DFT results

Ag2Br2CaO2 (space group C2/m) was studied in HSE, where its computed band gap equals 2.6 eV.
Within r2SCAN0, Al7O24SbY8 (space group P-1) (non-spin-polarized) is found to have a computed band gap of 4.7 eV.
Tutton salt K2Zn(SeO4)2·6H2O was studied in r²SCAN, where its computed band gap equals 4.6 eV.
WZ AlAs (+2% strain along [0001], no Poisson relaxation) was studied in PBE0@PBE, where its computed band gap equals 2.9 eV. In the lab, unstrained AlAs (zincblende, F-43m) shows a band gap of 2.23 eV (0 K).
Within r2SCAN+rVV10, Ba6CoO18Ta3Y2 (space group R-3) is found to have a computed band gap of 2.5 eV.
Within HSE, Cs2H8Mg3 (space group C2/m) is found to have a computed band gap of 3.8 eV.
Within HSE, K3NpTi2Se6 (space group C2/m) is found to have a computed band gap of 1.1 eV.
Within HSE, pyrite-type Se2Zn is found to have a computed band gap of 1.7 eV.
MgAuZn2 (space group I4/mmm) was studied in r2SCAN+SOC, where its computed band gap equals 0.0 eV.
AgCl5Cs2 (space group I4mm) was studied in r2SCAN+rVV10, where its computed band gap equals 0.6 eV.
A film, in (100) orientation, of O4SrTe (thickness ≈ 8 Å, S substituted for the outermost O) was studied in HSE, where its computed band gap equals 0.3 eV.
Within HSE, CHgN2 (space group P2_1/c) is found to have a computed band gap of 3.2 eV.
Within r2SCAN+U, O12PuTa3Tl2 (space group R-3m) is found to have a computed band gap of 1.5 eV.
Within HSE, Ba3Fe2PbS9 (space group P-3m1) is found to have a computed band gap of 0.0 eV.
FRaSe (space group C2/m) was studied in HSE, where its computed band gap equals 2.8 eV.
Within HSE, Fe2O13V4 (space group P2_1/c) is found to have a computed band gap of 3.6 eV.